- CaMg$_2$Zn$_6$ (space group P6/mmm): r2SCAN absorption of a small sphere in water (400 to 700 nm) 12 μm²/μm³, absorption of a small sphere in water (700 to 1350 nm) 1.9 μm²/μm³
- Y$_2$AuSi$_3$ (space group Fmmm): r2SCAN absorption of a small sphere in water (400 to 700 nm) 13 μm²/μm³, absorption of a small sphere in water (700 to 1350 nm) 5.2 μm²/μm³
- Cr$_3$Fe$_3$GeAs$_2$ (space group P$\bar{6}$2m): r2SCAN absorption of a small sphere in water (400 to 700 nm) 14 μm²/μm³, absorption of a small sphere in water (700 to 1350 nm) 6.4 μm²/μm³
- Y$_2$Ni$_3$ (space group Immm): r2SCAN absorption of a small sphere in water (400 to 700 nm) 15 μm²/μm³, absorption of a small sphere in water (700 to 1350 nm) 5.0 μm²/μm³
- As (space group P$\bar{3}$m1): r2SCAN+rVV10 absorption of a small sphere in water (400 to 700 nm) 4.0 μm²/μm³, absorption of a small sphere in water (700 to 1350 nm) 0.61 μm²/μm³
- CaPt$_5$Si$_2$ (space group Immm): r2SCAN absorption of a small sphere in water (400 to 700 nm) 17 μm²/μm³, absorption of a small sphere in water (700 to 1350 nm) 4.9 μm²/μm³
- La$_2$Au$_3$In (space group Fmmm): r2SCAN absorption of a small sphere in water (400 to 700 nm) 27 μm²/μm³, absorption of a small sphere in water (700 to 1350 nm) 6.0 μm²/μm³
- SrTaTeO6 (space group P-31c): r2SCAN absorption of a small sphere in water (400 to 700 nm) 9.4 μm²/μm³, absorption of a small sphere in water (700 to 1350 nm) 0.32 μm²/μm³
- Ba$_2$PdAg$_3$Sb$_4$ (space group P$\bar{4}$m2): r2SCAN+rVV10 absorption of a small sphere in water (400 to 700 nm) 19 μm²/μm³, absorption of a small sphere in water (700 to 1350 nm) 11 μm²/μm³
- AcRuPN (space group P4/nmm): r2SCAN absorption of a small sphere in water (400 to 700 nm) 8.9 μm²/μm³, absorption of a small sphere in water (700 to 1350 nm) 9.3 μm²/μm³
- SrYNi$_2$P$_2$ (space group P$\bar{3}$m1): r2SCAN absorption of a small sphere in water (400 to 700 nm) 27 μm²/μm³, absorption of a small sphere in water (700 to 1350 nm) 8.1 μm²/μm³
- MnCoCuZn (space group F$\bar{4}$3m): r2SCAN absorption of a small sphere in water (400 to 700 nm) 21 μm²/μm³, absorption of a small sphere in water (700 to 1350 nm) 6.0 μm²/μm³